Simulation summary

Q: What does r²SCAN give for Y6ZnIn5 (Cmmm, No. 65)?
A: The R at λ = 450 nm is 60 %, the R at λ = 550 nm is 58 %, the R at λ = 633 nm is 60 % and the R at λ = 650 nm is 61 %.

Q: What does PET-OMat-S (machine-learned potential) give for NbVFe (Imma, No. 74) (-2.4% (010) biaxial strain)?
A: The ΔE vs. the undeformed cell is 14.00 meV per atom and the average in-plane normal stress (+ tensile, − compressive) is -6.985 GPa.

Task: estimate the r2SCAN, with HSE06's ε∞ result for Gd2Be3W2O12 (I4_1/acd, No. 142).
Answer: static dielectric constant ε0 22.1

Q: What does vdW-DF3-opt2 give for TiTe5 (Cmcm, No. 63)?
A: The mean atomic volume is 31.2 Å³/atom.

Task: estimate the HSE06 result for La3In2Ga (P-3m1, No. 164) (+1.5% strain along [11-20], no Poisson relaxation) (remark: without LO-TO splitting).
Answer: maximum zone-center phonon frequency (no LO-TO splitting) 146 cm^-1

Task: estimate the r2SCAN+U result for SnVO4 (Cmmm, No. 65).
Answer: calculated band gap 1.16 eV

Q: What does r²SCAN give for Sc6Ge2SeS3 (C2/m, No. 12)?
A: The R at λ = 450 nm is 36 %, the R at λ = 550 nm is 40 %, the R at λ = 633 nm is 40 % and the R at λ = 650 nm is 40 %.

Q: What does r2SCAN+rVV10 give for C12H16CdN2O8 (C2/m, No. 12)?
A: The effective mass of electrons is 2.90 m0.

Q: What does r²SCAN give for a random alloy of Ta5Ge1.5Ga1.5 (I4/mcm)?
A: The E_mix is -7.7 meV per atom, the mixing enthalpy interaction parameter is -0.083 eV per shared site, the ρ is 14.05 g/cm3 and the volume in excess of the Vegard's law prediction is -0.1 %.

Task: estimate the r²SCAN result for Ni3AuSn2Sb (P1, No. 1).
Answer: lattice parameter a 4.041 Å, b-axis lattice constant 5.264 Å, cell parameter along the c axis 6.333 Å, ρ 10.02 g/cm3, avg. NN distance rNN 2.567 Å and mean interatomic distance between antimony and its 5 nearest neighbouring atoms 2.614 Å

Q: What does r2SCAN+rVV10 with HSE06 band edges give for silver-site samarium in ordered AgInSe0.5S1.5 (#5) (growth conditions most conducive to defect formation) (remark: further charges may be stable)?
A: The formation energy at the VBM for charge state +2 is 0.49 eV, the formation energy at the VBM for charge state +1 is 1.76 eV and the formation energy at the VBM for charge state 0 is 3.08 eV.

Task: estimate the PBEsol result for disodium disulfide (R3m, No. 160).
Answer: softest optical mode frequency at q = 0 (negative if unstable) 126.4 cm^-1

Q: What does r²SCAN give for Sc2Zn3Ga3 (Pmmm)?
A: The G is 61.7 GPa, the tensile modulus is 150 GPa, the Poisson's ratio is 0.22, the ρ is 6.25 g/cm3, the bulk modulus (K) is 88.9 GPa and the elastic anisotropy (universal index) is 0.13.

Task: estimate the r2SCAN+rVV10 result for I4/mmm Na4OI2(001) on P31c Si3N4(10-10).
Answer: work of interfacial separation 0.695 J/m², minimum atom–atom distance between film and substrate 2.26 Å and potential step due to the interface dipole -0.637 eV

Q: What does r2SCAN+rVV10 give for amorphous C35B30N24Si11 at 2.765 g/cm³ (remark: a learned potential made the glass; this method failed its lab check; its conductivities tend to be low)?
A: The Allen-Feldman thermal conductivity at 600 K is 2.21 W/(m·K).

Task: estimate the r2SCAN shifted to the HSE06 gap result for CaTa2O3(PO4)2 (C2/c).
Answer: threshold energy for direct absorption of 1 per micrometer 5.25 eV, calculated optical absorption onset relative to Eg 0.23 eV, threshold energy for direct absorption of 10 per micrometer 5.38 eV, 589 nm absorption coefficient due to k-conserving transitions 0.00 per μm and ideal solar cell efficiency for a 0.5 μm thick absorber with direct absorption only 0.0 %